Simulation summary

orthorhombic Ge$_4$Si$_4$VW$_3$ (space group #44)
functional: PBE
unit cell volume (24 atoms): 345.5 Å³
volume per atom: 14.40 Å³

orthorhombic NbTa (space group #25)
functional: r²SCAN+SOC
unit cell volume: 144.2 Å³
number of formula units Z: 4

trigonal Ca$_2$Te$_3$Yb (space group #164)
functional: r²SCAN+rVV10
unit cell volume (6 atoms): 188.5 Å³

monoclinic AsFeS (space group #14)
functional: r²SCAN
unit cell volume: 170.6 Å³
number of atoms in the cell: 12
volume per atom: 14.22 Å³

cubic AgGeMg$_2$ (space group #216)
functional: PBE
unit cell volume (Z = 4): 313.0 Å³
volume per atom: 19.57 Å³

orthorhombic CoFe$_2$Pt (space group #47)
functional: SevenNet-l3i5 (machine-learned potential)
unit cell volume: 49.73 Å³
number of atoms in the cell: 4
volume per atom: 12.43 Å³

YBiSnO6 (space group P21/c)
functional: r²SCAN+rVV10
unit cell volume (36 atoms): 465.8 Å³
volume per atom: 12.94 Å³

orthorhombic Ce$_3$Co$_2$Ge$_2$ (space group #71)
functional: r²SCAN
unit cell volume: 293.9 Å³
number of atoms in the cell: 14

orthorhombic IrNi (space group #59)
functional: PBEsol
unit cell volume: 49.42 Å³
number of atoms in the cell: 4

α-MoO$_3$ (space group #62)
functional: revPBE
remark: it relaxed far from the starting structure
unit cell volume: 277.4 Å³
number of formula units Z: 4
volume per atom: 17.34 Å³

NaRu(PO4)2 (space group R-3)
functional: r²SCAN
unit cell volume (hexagonal axes): 455.4 Å³
number of formula units Z: 3
volume per atom: 12.65 Å³

tetragonal Au$_2$CoRu (space group #119)
functional: SevenNet-0 (machine-learned potential)
remark: doubtful: it relaxed to a cell whose proportions differ from the given one's by over 8%
unit cell volume: 123.4 Å³
number of formula units Z: 2